Ca₃P₆O₆N₈ [P-3], n-type conduction by r2SCAN with spin–orbit coupling => (PF/τ)_max (300 K) 6.3 ×10¹⁰ W/(m K² s), (PF/τ)_max (600 K) 13 ×10¹⁰ W/(m K² s), (PF/τ)_max (900 K) 16 ×10¹⁰ W/(m K² s)
2H-CdI₂ by r2SCAN+rVV10 => lowest ω_opt(Γ) (< 0 if imaginary) 57.26 1/cm, average lattice thermal conductivity at 300 K 1.029 W m⁻¹ K⁻¹, lattice thermal conductivity perpendicular to the c axis at 300 K 1.306 W m⁻¹ K⁻¹, c-axis lattice thermal conductivity at 300 K 0.475 W m⁻¹ K⁻¹, mean phonon thermal conductivity κph at 300 K, excluding phonon-isotope scattering 1.030 W m⁻¹ K⁻¹
wurtzite ZnO [P6₃mc], +2.25% shear, axes [0001] and [1-100] by rSCAN => E(ε) − E(0) 0.747 meV atom⁻¹, shear stress component 0.877 GPa
HfTaW [Imma] by r2SCAN => reflectance (λ = 450 nm) 62 %, reflectance (λ = 550 nm) 57 %, reflectance (λ = 633 nm) 54 %, reflectance (λ = 650 nm) 53 %